With DFT (r2SCAN), we obtain for YCo2Ge2 in I4/mmm, tetragonal (+3% biaxial strain in the (001) plane) a strain perpendicular to the (001) plane of -2.667 %.